First-principles data

formula  symmetry  method  remark  unit-cell volume [Å³]  number of atoms in the cell  volume per atom [Å³]
tetragonal tungsten trisulphide  No. 127  PET-OMat-S (machine-learned potential)  doubtful: it relaxed to a cell whose proportions differ from the given one's by over 8%  643.1  16  40.19